AgCl₂Cu in P4̄m2 by DFT (PBE) → cell volume V (4 atoms) 93.77 Å³
AsO₈VY₂ in I4̄m2 by LDA+U → volume of the conventional unit cell 307.8 Å³, number of formula units Z 2, volume per atom 12.83 Å³
F₆IrZn in R3̄ by r2SCAN meta-GGA → unit cell volume (hexagonal axes) 298.4 Å³, number of formula units Z 3
Co₄SiY in P6̄m2 by MACE-MPA-0 (machine-learned potential) → cell volume 82.84 Å³, number of formula units Z 1, volume per atom 13.81 Å³
Ag₃Ga₂InSe₆ in I4̄ by r2SCAN+rVV10 → unit-cell volume (48 atoms) 1224 Å³
O₈TiV₃ in Immm by r2SCAN meta-GGA → cell volume V 238.6 Å³, number of formula units Z 2, volume per atom 9.944 Å³
Pb2TiMnO6 in P4/mmm by SevenNet-l3i5 (machine-learned potential) → unit cell volume (10 atoms) 122.6 Å³
AgIn₂Ni₂Pd in Cmmm by HSE06 hybrid DFT → unit-cell volume (12 atoms) 215.9 Å³